Computed values

- Sn$_{5}$MnV$_{2}$Si in C2, monoclinic, (001) biaxial strain, ε = +1.2%: PBEsol+DMFT largest lasting magnetic moment of any d shell in the paramagnetic regime 3.023 μ_B, maximum short-time (τ = 0) d-shell moment 3.283 μ_B
- zirconium thallium carbide MAX phase, hole-type charge carriers: r2SCAN+SOC (remark: The undoped crystal's own electrons and holes change the coefficient by 10 μV/K or more up to 10²¹ per cm³ at 300 K, up to 10²¹ at 600 K and up to 10²¹ at 900 K, and the second set's often at heavier doping and lower temperature too. Those values hang on the overlap, and on giving electrons and holes the same relaxation time. r2SCAN can close a real gap. HSE06 gives these bands no gap) thermopower S with 1e+18 carriers/cm³ at 600 K 16 μV K⁻¹, thermopower S with 1e+19 carriers/cm³ at 600 K 16 μV K⁻¹, thermopower S with 1e+20 carriers/cm³ at 600 K 16 μV K⁻¹, thermopower S with 1e+21 carriers/cm³ at 600 K 16 μV K⁻¹
- Cs$_{6}$H$_{3}$ClF$_{2}$ in C2/m, monoclinic: HSE06 hybrid DFT theoretical minimum direct band gap 4.34 eV, bandgap calculated with spin–orbit coupling (SOC) 4.22 eV
- RbCsGeBr$_{4}$ in I4mm, tetragonal: DFT (PBEsol) cell volume per atom 36.5 Å3/atom
- chrysoberyl-type beryllium chromite, neutral Cr vacancy: r2SCAN meta-GGA total magnetic moment change ΔM upon vacancy formation 1.18 μ_B
- C$_{10}$H$_{12}$CuN$_{2}$O$_{8}$S$_{2}$ in P2$_{1}$/c, monoclinic: r2SCAN+rVV10 electron effective mass at 2° from the c axis 9.6 m_e
- PtAg3 in Pm-3m, +2% biaxial strain in the (111) plane, other dimensions held: r2SCAN meta-GGA density of states N(E) averaged over approximately E$_{F}$ ± 0.2 eV 0.280 states/eV per atom, Fermi velocity averaged over the Fermi surface 10.04 10⁵ m/s, strain-induced change in total energy 11.79 meV per atom, average in-plane stress (tensile positive) 5.354 GPa
- Fe$_{4}$WSc in F$\bar{4}$3m, cubic: r2SCAN meta-GGA zz component of the Sc electric-field-gradient tensor in its principal axis system 0.00 ×10²¹ V/m², zz component of the W electric-field-gradient tensor in its principal axis system 0.00 ×10²¹ V/m², zz component of the Fe electric-field-gradient tensor in its principal axis system -5.79 ×10²¹ V/m², EFG asymmetry (Fe) 0.00
- Au$_{6}$Cu$_{2}$Ge in C2/m, monoclinic: r2SCAN meta-GGA L* (CIELAB colour) 84, redness (a*) 4, CIELAB b* 7, C* 8
- iridium(III) oxide in Ia$\bar{3}$, cubic: r2SCAN meta-GGA theoretical minimum direct band gap 0.49 eV
- La$_{6}$Sb$_{4}$O$_{12}$Te$_{3}$ in Fd$\bar{3}$m, cubic: r2SCAN meta-GGA maximum phonon wavenumber 639 1/cm, phonon band centre 246 1/cm, Θ$_{D}$ from the first moment of the phonon DOS 471 K, largest phonon DOS gap 26 1/cm, E$_{ZPE}$ 45.7 meV per atom, constant-volume specific heat (Cv, 298 K) 0.284 J/(g K)
- NiGdB$_{5}$O$_{10}$ in P2$_{1}$/c, monoclinic: r2SCAN+U K/μ 2.05, longitudinal wave velocity 7.70 km s⁻¹, shear wave velocity 4.19 km s⁻¹, average sound speed v$_{avg}$ 4.67 km s⁻¹, Debye temperature (Θ$_{D}$) 670 K, amorphous limit of the lattice thermal conductivity 2.1 W/(m K)
- Cu$_{2}$BaGe in Pmmn, orthorhombic: r2SCAN meta-GGA real part of the relative permittivity at 633 nm 0.09, imaginary relative permittivity (2nk) at 633 nm 18
- CoHC$_{5}$O$_{4}$ in C2/m, monoclinic: HSE06 hybrid DFT theoretical minimum direct band gap 2.92 eV
- Cu2CdSnTe2S2 in Fmm2: r2SCAN+rVV10 elastic stiffness constant C$_{44}$ 28.5 GPa, elastic stiffness constant C$_{55}$ 24.9 GPa, elastic stiffness constant C$_{66}$ 12.0 GPa
- Pb$_{4}$Ag$_{3}$F$_{12}$ in Im$\bar{3}$, cubic: HSE06 hybrid DFT theoretical bandgap E$_{g}$ for a single spin orientation 4.35 eV
- γ-titanium aluminide in P4/mmm, tetragonal, ε_[001] = -2%, uniaxial: r2SCAN+rVV10 density of states N(E) averaged over approximately E$_{F}$ ± 0.2 eV 0.804 states/eV per atom, Fermi velocity averaged over the Fermi surface 4.062 10⁵ m/s, strain-induced change in total energy 2.725 meV per atom, uniaxial normal stress (compression negative) -2.484 GPa
- WRu2 in C2/m: r2SCAN meta-GGA formation energy 0.02 eV/atom
- MnInF3 in Pm-3m: r2SCAN+U shifted to the HSE06 gap absorption threshold for vertical transitions at α = 10 μm⁻¹ 4.24 eV, absorption coefficient at 589 nm from direct transitions 0.00 per μm, theoretical maximum power conversion efficiency of a 0.5 μm thick solar cell from direct absorption 0.0 %
- Zn$_{4}$HfMg in P6/mmm, hexagonal: r2SCAN meta-GGA zz component of the Mg electric-field-gradient tensor in its principal axis system -1.80 ×10²¹ V/m², EFG asymmetry (Mg) 0.00, magnitude of C$_{Q}$(Mg) 8.68 MHz, maximum magnesium nuclear quadrupole resonance (NQR) frequency 2.61 MHz, zz component of the Hf electric-field-gradient tensor in its principal axis system -5.82 ×10²¹ V/m², EFG asymmetry (Hf) 0.00
- Mo3S5Se in P3m1: r2SCAN+D3(BJ) cell volume per atom 18.2 Å3/atom
- SnNb$_{14}$Ta in P4/mmm, tetragonal, neutral Nb vacancy (site 4 of 5), pure-element reservoirs, 32-atom supercell: r2SCAN meta-GGA formation energy E$_{f}$ 2.37 eV
- Rh2Ge on AlGaN2(000-1): r2SCAN meta-GGA interface energy 2.15 J m-2
- Ti2PdPt in Cmmm: r2SCAN meta-GGA rigidity modulus 78.9 GPa, elastic modulus (E) 208 GPa, Poisson's ratio ν 0.32, density ρ 10.7 g/cm³, bulk modulus under hydrostatic loading 187 GPa, universal elastic anisotropy index 0.92
- NiDyP (10$\bar{1}$4) surface in P6$_{3}$/mmc, hexagonal, outermost layer NiP, subsurface 2 Dy: r2SCAN meta-GGA work function φ 3.60 eV
- NbHf in P2$_{1}$/m, monoclinic: r2SCAN meta-GGA interband contribution to ε$_{2}$ at 3 eV 15, interband contribution to ε$_{2}$ at 5 eV 12
- Al$_{2}$CuAg$_{2}$ in I4/mmm, tetragonal: DFT (PBEsol) density of states N(E) averaged over approximately E$_{F}$ ± 0.2 eV 0.282 states/eV per atom
- CrCu$_{3}$S$_{4}$ in P$\bar{4}$3m, cubic: r2SCAN meta-GGA vib. free energy (50 K) 41 meV per atom, vib. free energy (100 K) 38 meV per atom, vib. free energy (200 K) 22 meV per atom, vib. free energy (298 K) -3 meV per atom, vib. free energy (600 K) -122 meV per atom, vib. free energy (1000 K) -337 meV per atom
- BiCrSbO6 in P42nm: r2SCAN+U vib. free energy (50 K) 65 meV per atom, vib. free energy (100 K) 63 meV per atom, vib. free energy (200 K) 55 meV per atom, vib. free energy (298 K) 38 meV per atom, vib. free energy (600 K) -48 meV per atom, vib. free energy (1000 K) -218 meV per atom
- MoZnN$_{2}$ in P6$_{3}$mc, hexagonal, (10$\bar{1}$0) biaxial strain, ε = +2%: r2SCAN meta-GGA lowest optical phonon frequency at Γ (imaginary shown as negative) 63.22 1/cm
- SnMn$_{4}$Nb in F$\bar{4}$3m, cubic: r2SCAN meta-GGA maximum local spin magnetic moment μ$_{spin}$ within a sphere 2.76 μ_B, E(best non-AM order) − E(best AM order) -83 meV per magnetic atom
- Fm-3m Al(111) on R-3c AlF3(01-12), fit 4: r2SCAN+rVV10 with HSE06 band edges (remark: this method failed a lab check: a barrier's change between two metals on one substrate) Schottky barrier Φ$_{n}$ 2.34 eV, Schottky barrier Φ$_{p}$ 8.41 eV